We ran G0W0@HSE06 on Mo2CaO4 (space group Fd-3m, No. 227) and found that its smallest direct QP gap between same-spin bands from one-shot GW on HSE06 is 3.48 eV, its spin splitting of the conduction band edge (HSE06+G0W0) is 0.00 eV, its G0W0 quasiparticle band gap with an HSE06 starting point is 3.39 eV and its exchange splitting of the valence band maximum from G0W0 on top of HSE06 is 0.00 eV.